Within r2SCAN, CsCl-type LuAg is found to have an e-ph coupling constant of 0.313 and an electron mean free path at 300 K of 8.682 nm. Within PBEsol, B2 MgAg is found to have an e-ph coupling constant of 0.230 and an electron mean free path at 300 K of 25.59 nm.